{"formula": "Li2SnSe3", "sg": "Cc", "xc": "r²SCAN+rVV10", "spontaneous polarisation [μC/cm²]": 48.0, "switching barrier upper bound [meV/atom]": 65.9, "polar well depth upper bound [meV/atom]": 24.2, "ideal switching field upper bound [MV/cm]": 42.0, "non-polar reference's energy above the crystal [meV/atom]": 24.2}
{"formula": "LiNbO3-type LiUO3", "xc": "r²SCAN+U", "spontaneous polarisation [μC/cm²]": 10.0, "switching barrier upper bound [meV/atom]": 0.2}